First-principles data

Ni2Sc2Te5 (space group C2/m) was studied in r2SCAN+rVV10, where its density equals 5.98 g/cm³, its energy above competing phases equals 141 meV/atom, its cohesive energy equals 4.17 eV/atom and its states at Fermi level equals 0.60 per eV per atom. Within r2SCAN+rVV10, As$_3$In$_5$SnTe (space group P1, triclinic) is found to have a density of 5.60 g/cm³, an energy above competing phases of 24 meV/atom and a cohesive energy of 3.12 eV/atom. Within r2SCAN, ZrSi2O6 (space group C2/c) is found to have a density of 3.38 g/cm³, an energy above competing phases of 84 meV/atom and a cohesive energy of 6.77 eV/atom. magnesium polonide (space group F$\bar{4}$3m, cubic) was studied in r2SCAN, where its density equals 5.25 g/cm³, its energy above competing phases equals -402 meV/atom and its cohesive energy equals 2.72 eV/atom. Experimentally, MgPo (NiAs type, P63/mmc) has a density of 6.7 g/cm³ (calculated from lattice parameters). AsIn$_2$Sn (space group P6$_3$/mmc, hexagonal) was studied in r2SCAN, where its density equals 6.815 g/cm³, its mean distance to the nearest neighbour equals 2.892 Å, its lattice constant a equals 3.983 Å, its lattice constant c equals 15.01 Å and its mean distance from the As site to its 6 nearest neighbours equals 2.809 Å. SrRu2Pb2 (space group I4/mmm) was studied in r2SCAN, where its density equals 9.577 g/cm³, its mean distance to the nearest neighbour equals 2.848 Å, its lattice constant a equals 4.655 Å, its lattice constant c equals 11.27 Å and its mean distance from the Pb site to its 4 nearest neighbours equals 2.651 Å. yttrium sulfide (space group P$\bar{3}$m1, trigonal) was studied in PBEsol, where its density equals 4.035 g/cm³, its mean distance to the nearest neighbour equals 2.699 Å, its lattice constant a equals 4.298 Å, its lattice constant c equals 7.047 Å and its mean distance from the S site to its first shell of neighbours equals 2.814 Å. Measurements on Y2S3 (monoclinic, P21/m) find a density of 3.87 g/cm³ (theoretical density). Within r2SCAN, Al$_3$FeLu$_2$ (space group R$\bar{3}$m, rhombohedral) is found to have a density of 7.37 g/cm³, an energy above competing phases of 12 meV/atom, a cohesive energy of 4.45 eV/atom and a states at Fermi level of 0.69 per eV per atom. N$_{10}$Ti$_2$W$_7$ (space group I4/mmm, tetragonal) was studied in r2SCAN, where its density equals 12.08 g/cm³, its cohesive energy equals 6.75 eV/atom and its states at Fermi level equals 0.20 per eV per atom. Ag6AuIn (space group P-6m2) was studied in r2SCAN, where its density equals 11.18 g/cm³, its energy above competing phases equals 21 meV/atom, its cohesive energy equals 2.93 eV/atom and its states at Fermi level equals 0.23 per eV per atom. Within r2SCAN+D3(BJ), ZrSnS4 (space group P2/m) is found to have a density of 4.061 g/cm³, a mean distance to the nearest neighbour of 2.554 Å, a lattice constant a of 5.903 Å, a lattice constant b of 3.654 Å, a lattice constant c of 6.415 Å and a β of the conventional cell of 91.50 °. Nd8MnCr7O24 (space group P-1) was studied in r2SCAN+U, where its density equals 7.00 g/cm³ and its energy above competing phases equals 10 meV/atom. Within r2SCAN+rVV10, a-Ge–Sb–Se (37 at.% Ge, 31 at.% Sb and 32 at.% Se) (remark: a learned potential made the glass) is found to have a density of 5.337 g/cm³, a Young's modulus of 36.263 GPa, a mean coordination of 3.117, a mean bond length of 2.604 Å and a formation energy of -0.020 eV/atom. Within r2SCAN, HfInNZr (space group P2/c, monoclinic) (2/2 superlattice) is found to have a density of 9.690 g/cm³, a mean distance to the nearest neighbour of 2.450 Å, a lattice constant a of 7.684 Å, a lattice constant b of 6.517 Å, a lattice constant c of 5.627 Å and a β of the conventional cell of 104.2 °. Within r2SCAN+rVV10, amorphous Si69Ca31 oxynitride with 50% N (remark: a learned potential made the glass) is found to have a density of 2.849 g/cm³, a Young's modulus of 127 GPa, a mean coordination of the cations of 4.65, a mean bond length of 2.000 Å and a formation energy of -2.14 eV/atom. Be$_5$PdTe$_6$ (space group P4$_2$/mmc, tetragonal) was studied in r2SCAN, where its density equals 5.44 g/cm³, its energy above competing phases equals 23 meV/atom and its cohesive energy equals 3.49 eV/atom. V8Ga (space group Fmmm) was studied in r2SCAN, where its density equals 6.47 g/cm³. Within r2SCAN, HfNbRu$_4$Ti$_2$ (space group P4/mmm, tetragonal) is found to have a density of 10.41 g/cm³, a mean distance to the nearest neighbour of 2.707 Å, a lattice constant a of 4.430 Å, a lattice constant c of 6.268 Å and a mean distance from the Hf site to its 8 nearest neighbours of 2.727 Å. Nb$_2$Se$_4$V (space group P2$_1$/m, monoclinic) was studied in r2SCAN, where its density equals 6.02 g/cm³, its energy above competing phases equals 54 meV/atom, its cohesive energy equals 4.97 eV/atom and its states at Fermi level equals 0.47 per eV per atom. Cd$_2$S$_3$Sn (space group P$\bar{3}$m1, trigonal) was studied in PBEsol, where its density equals 5.777 g/cm³, its mean distance to the nearest neighbour equals 2.742 Å, its lattice constant a equals 3.917 Å, its lattice constant c equals 9.513 Å and its mean distance from the Cd site to its 6 nearest neighbours equals 2.723 Å. Within r2SCAN+rVV10, a-Hf-Zr-Sc-O-N (cation ratio Hf:Zr:Sc = 61:30:9, N/(N+O) = 0.18) (remark: a learned potential made the glass) is found to have a density of 7.974 g/cm³, a Young's modulus of 145.223 GPa, a mean coordination of the cations of 6.200, a mean bond length of 2.128 Å and a formation energy of -3.320 eV/atom. Within r2SCAN, O$_4$PbZr (space group I4$_1$/a, tetragonal) is found to have a density of 8.23 g/cm³, an energy above competing phases of 46 meV/atom and a cohesive energy of 5.59 eV/atom. a-Zr$_{0.55}$Hf$_{0.21}$Ti$_{0.15}$La$_{0.09}$O$_x$ was studied in r2SCAN+rVV10 (remark: a learned potential made the glass), where its density equals 6.165 g/cm³, its Young's modulus equals 138.240 GPa, its mean coordination of the cations equals 6.420, its mean bond length equals 2.143 Å and its formation energy equals -3.643 eV/atom. Within r2SCAN, As$_8$Ni$_3$Zr$_4$ (space group P$\bar{4}$m2, tetragonal) is found to have a density of 7.40 g/cm³, an energy above competing phases of 15 meV/atom, a cohesive energy of 4.82 eV/atom and a states at Fermi level of 0.28 per eV per atom. Within HSE06, AlGaTe$_3$ (space group Pmm2, orthorhombic) (2/2 superlattice) is found to have a density of 4.437 g/cm³, a mean distance to the nearest neighbour of 2.602 Å, a lattice constant a of 7.746 Å, a lattice constant b of 7.746 Å, a lattice constant c of 11.96 Å and a mean distance from Al to its 4 nearest neighbours of 2.640 Å. HfSi$_4$Ta$_6$Ti (space group Amm2, orthorhombic) was studied in r2SCAN, where its density equals 12.18 g/cm³, its mean distance to the nearest neighbour equals 2.594 Å, its lattice constant a equals 5.056 Å, its lattice constant b equals 8.808 Å, its lattice constant c equals 8.721 Å and its mean distance from Hf to its 15 nearest neighbours equals 3.040 Å. Sc$_4$SeTe$_7$Tl$_4$ (space group R3m, rhombohedral) was studied in PBEsol, where its density equals 6.913 g/cm³, its mean distance to the nearest neighbour equals 2.967 Å, its lattice constant a equals 8.229 Å, its lattice constant c equals 24.20 Å and its mean distance from the Tl site to its 6 nearest neighbours equals 3.373 Å. Within r2SCAN+rVV10, amorphous Ta58La42 oxide (remark: a learned potential made the glass) is found to have a density of 7.328 g/cm³, a Young's modulus of 89.320 GPa, a mean coordination of the cations of 6.542, a mean bond length of 2.231 Å and a formation energy of -3.387 eV/atom. Within r2SCAN, Hf$_3$N$_4$U (space group R$\bar{3}$m, rhombohedral) is found to have a density of 13.98 g/cm³, an energy above competing phases of 12 meV/atom, a cohesive energy of 7.31 eV/atom and a states at Fermi level of 0.38 per eV per atom. Within a learned potential, amorphous Ge29As24Se34.8S12.2 is found to have a density of 4.162 g/cm³, a number density of 35.593 atoms/nm³ and a mean coordination of 2.827. Within r2SCAN, As$_4$La$_2$Ni$_3$ (space group P$\bar{4}$m2, tetragonal) is found to have a density of 7.46 g/cm³, an energy above competing phases of 24 meV/atom, a cohesive energy of 4.66 eV/atom and a states at Fermi level of 0.42 per eV per atom. Ni$_7$O$_8$ (space group Fm$\bar{3}$m, cubic) was studied in r2SCAN, where its density equals 6.36 g/cm³, its energy above competing phases equals -10 meV/atom and its cohesive energy equals 4.84 eV/atom.